DFT results

Crystal & Space group & Case & Method & Result \\
\hline
film of α-Ti3SiC2(0001) on rhombohedral La4Ti3O12(0001) & - & - & r2SCAN+rVV10 & minimum atom–atom distance between film and substrate 2.01 Å; potential step due to the interface dipole 2.62 eV \\
AuCa2LaSe4 & Cmmm & - & HSE & theoretical minimum direct energy gap 2.328 eV \\
cobalt triphosphide skutterudite & - & negative charge carriers (e⁻) & HSE06 with spin–orbit coupling & (S²σ/τ)_max at T = 300 K 19 ×10¹⁰ W/(m K² s); (S²σ/τ)_max at T = 600 K 47 ×10¹⁰ W/(m K² s); (S²σ/τ)_max at T = 900 K 70 ×10¹⁰ W/(m K² s) \\
Sb5SnY8 & I-4 & - & r2SCAN+rVV10 & ⟨q_Bader⟩(Y) 1.50 e; ⟨q_Bader⟩(Sn) -2.14 e; ⟨q_Bader⟩(Sb) -1.97 e \\